Computed values

Crystal; Space group; Method; Result
VHg; P21/m; MACE-MPA-0 (machine-learned potential); "cell volume V 71.94 Å³; number of atoms in the cell 4"
rhombohedral BiNbO6Pb2; R3; rVV10; "volume of the conventional unit cell (hexagonal axes, 30 atoms) 494.8 Å³; volume per atom 16.49 Å³"